Ni<sub>3</sub>Ge(110) (Pm-3m)/CdZnTe<sub>2</sub>(112) (P-4m2) [zincblende (110)] was studied in r2SCAN+rVV10 with HSE06 band edges (remark: this method failed a lab check: a barrier's change between two metals on one substrate), where its n-type SBH equals 0.60 eV and its p-type SBH equals 0.93 eV.
an Er<sub>5</sub>Ga<sub>3</sub> contact on InGaP<sub>2</sub>(001) was studied in r2SCAN with HSE06 band edges (remark: this method failed its lab check; 4f levels left out), where its n-type SBH equals 0.78 eV and its p-type SBH equals 0.95 eV.
a Ta<sub>2</sub>Si contact on Si(111), with segregated Li was studied in r2SCAN with HSE06 band edges (remark: this method failed its lab check), where its n-type SBH equals 0.45 eV and its p-type SBH equals 0.67 eV.
Within r2SCAN+rVV10 with HSE06 band edges, Im-3m W(110) on Pca21 CoAsS(010) (remark: this method failed a lab check: a barrier's change between two metals on one substrate) is found to have an n-type SBH of 0.580 eV and a p-type SBH of 1.20 eV.
TiSi(210) (Pnma)/HfGeO<sub>4</sub>(001) (I4<sub>1</sub>/a) was studied in r2SCAN+rVV10 with HSE06 band edges (remark: this method failed a lab check: a barrier's change between two metals on one substrate), where its n-type SBH equals 1.49 eV and its p-type SBH equals 4.76 eV.
Within r2SCAN+rVV10 with HSE06 band edges, Ti<sub>5</sub>Si<sub>3</sub>(0001) (P6<sub>3</sub>/mcm)/ZrO<sub>2</sub>(101) (P4<sub>2</sub>/nmc) (remark: this method failed a lab check: a barrier's change between two metals on one substrate) is found to have an n-type SBH of 1.21 eV and a p-type SBH of 4.49 eV.
Within r2SCAN+rVV10 with HSE06 band edges, the interface between Nb(110) and MgO(110) is found to have an n-type SBH of 2.46 eV.
4H-SiC covered by a-Hf<sub>0.7</sub>Nb<sub>0.3</sub>O<sub>2.15</sub> was studied in r2SCAN with hybrid band edges (remark: a learned potential made the glass; this method failed a lab check: barrier for electrons), where its electron tunneling barrier equals 0.246 eV.
Within r2SCAN+rVV10 with HSE06 band edges, Ti<sub>3</sub>Al(10-10) (P6<sub>3</sub>/mmc)/SrSiO<sub>3</sub>(11-1) (C2/c) (remark: this method failed a lab check: a barrier's change between two metals on one substrate) is found to have an n-type SBH of 1.40 eV and a p-type SBH of 5.05 eV.
monolayer InSe on Pd(111) was studied in r2SCAN+rVV10 with HSE06 band edges (remark: this method failed a lab check: a barrier's change between two contacts, against spectra), where its n-type SBH equals 0.660 eV and its p-type SBH equals 1.75 eV.
C49-TiSi<sub>2</sub>(131)/Si(111) interface with Bi substituted for Si (1.3×10¹⁴ cm⁻²) was studied in HSE06 (remark: an idealized interface; the same calculation in r2SCAN failed its lab check), where its Schottky barrier height for electrons, φ<sub>Bn</sub> equals 0.69 eV and its p-type Schottky barrier height equals 0.46 eV.
Ag(100) (Fm-3m)/CdSe(100) (F-43m) was studied in r2SCAN+rVV10 with HSE06 band edges (remark: this method failed a lab check: a barrier's change between two metals on one substrate), where its n-type SBH equals 0.00 eV and its p-type SBH equals 1.39 eV. As measured, Ag on CdSe has a Schottky barrier for electrons of 0.43 eV (vacuum-cleaved, photoresponse).
TaS<sub>2</sub>(0001) (P6<sub>3</sub>/mmc)/HfZrO<sub>4</sub>(101) (P-1) [baddeleyite (-101)] was studied in r2SCAN+rVV10 with HSE06 band edges (remark: this method failed a lab check: a barrier's change between two metals on one substrate), where its n-type SBH equals 3.16 eV and its p-type SBH equals 2.20 eV.
the interface between Fe(110) and SrF<sub>2</sub>(111) was studied in r2SCAN+rVV10 with HSE06 band edges, where its n-type SBH equals 3.12 eV.
Within r2SCAN with HSE06 band edges, a NiSb<sub>2</sub> contact on InAlAs<sub>2</sub>(110) (remark: this method failed its lab check) is found to have an n-type SBH of 0.59 eV and a p-type SBH of 0.77 eV.
a TiFe contact on Si(111) was studied in r2SCAN with HSE06 band edges (remark: this method failed its lab check), where its n-type SBH equals 0.41 eV and its p-type SBH equals 0.71 eV.
P-3m1 Sb2Te(0001) on F-43m BN(110) was studied in r2SCAN+rVV10 with HSE06 band edges (remark: this method failed a lab check: a barrier's change between two metals on one substrate), where its n-type SBH equals 1.92 eV and its p-type SBH equals 3.88 eV.
Within r2SCAN with HSE06 band edges, an YH<sub>2</sub> contact on ZnO(0001) (remark: this method failed its lab check) is found to have an n-type SBH of -0.56 eV and a p-type SBH of 3.06 eV.
Within r2SCAN+rVV10 with HSE06 band edges, Cmcm NiB(010) on P-4m2 AlGaAs2(100) [zincblende (110)] (remark: this method failed a lab check: a barrier's change between two metals on one substrate) is found to have an n-type SBH of 1.31 eV and a p-type SBH of 0.44 eV.
Within r2SCAN+rVV10 with HSE06 band edges, P4/mmm TiAl(101) on Pbca HfO2(011) (remark: this method failed a lab check: a barrier's change between two metals on one substrate) is found to have an n-type SBH of 1.30 eV and a p-type SBH of 4.71 eV.
Pnma Pt3Ge2(100) on R-3m BaNiF6(10-10) was studied in r2SCAN+rVV10 with HSE06 band edges (remark: this method failed a lab check: a barrier's change between two metals on one substrate), where its n-type SBH equals 0.492 eV and its p-type SBH equals 3.49 eV.
Within r2SCAN+rVV10 with HSE06 band edges, Ti<sub>2</sub>AlN(0001) (P6<sub>3</sub>/mmc)/CaCd<sub>2</sub>P<sub>2</sub>(0001) (P-3m1) (remark: this method failed a lab check: a barrier's change between two metals on one substrate) is found to have an n-type SBH of 0.607 eV and a p-type SBH of 1.01 eV.
Within HSE06, Ni_Mo substitutional defect at the interface between MoSi<sub>2</sub>(110) and Si(001) (1.12×10¹⁴ cm⁻²) (remark: another sort of site lies lower; an idealized interface; the same calculation in r2SCAN failed its lab check) is found to have a Schottky barrier height for electrons, φ<sub>Bn</sub> of 0.89 eV and a p-type Schottky barrier height of 0.26 eV.
Ge covered by a-TiO<sub>2</sub> was studied in r2SCAN with hybrid band edges (remark: a learned potential made the glass; this method failed its lab check), where its electron tunneling barrier equals 0.962 eV and its hole tunneling barrier equals 3.081 eV.
Within r2SCAN with HSE06 band edges, a Ti contact on Si(111) is found to have an n-type SBH of 0.274 eV and a p-type SBH of 0.845 eV. Experimentally, Ti on Si has a Schottky barrier for electrons of 0.5 eV (300 K, n-type, approximate) and a Schottky barrier for holes of 0.61 eV (300 K).
AuSn<sub>4</sub>(110) (Ccce)/SiC<sub>2</sub>N<sub>4</sub>(100) (Pn-3m), lattice match 2 was studied in r2SCAN+rVV10 with HSE06 band edges (remark: this method failed a lab check: a barrier's change between two metals on one substrate), where its n-type SBH equals 2.96 eV and its p-type SBH equals 2.60 eV.
Pd<sub>2</sub>Si(0001) (P-62m)/SrZnO<sub>2</sub>(001) (Pnma) was studied in r2SCAN+rVV10 with HSE06 band edges (remark: this method failed a lab check: a barrier's change between two metals on one substrate), where its n-type SBH equals 0.10 eV and its p-type SBH equals 3.75 eV.
Within r2SCAN with HSE06 band edges, ScSb on 6H-SiC(0001) (remark: this method failed its lab check) is found to have an n-type SBH of 1.04 eV and a p-type SBH of 1.87 eV.
Within r2SCAN with HSE06 band edges, a PdSi contact on Si(111), with segregated Se (remark: this method failed its lab check) is found to have an n-type SBH of 0.69 eV and a p-type SBH of 0.43 eV.
Within r2SCAN+rVV10 with HSE06 band edges, Ni<sub>3</sub>Sn<sub>4</sub>(001) (C2/m)/SiC<sub>2</sub>N<sub>4</sub>(110) (Pn-3m) (remark: this method failed a lab check: a barrier's change between two metals on one substrate) is found to have an n-type SBH of 3.32 eV and a p-type SBH of 2.24 eV.
Within r2SCAN+rVV10 with HSE06 band edges, the interface between Pd(001) and Sr-ended SrHfO<sub>3</sub>(010) is found to have an n-type SBH of 3.03 eV.
a PdGe contact on GaSb(100) was studied in r2SCAN with HSE06 band edges (remark: this method failed a lab check: a barrier's change between two contacts on one III–V crystal; this method failed a lab check: a barrier's change between two nitrides or other such compounds on Si or Ge), where its n-type SBH equals 0.396 eV and its p-type SBH equals 0.142 eV.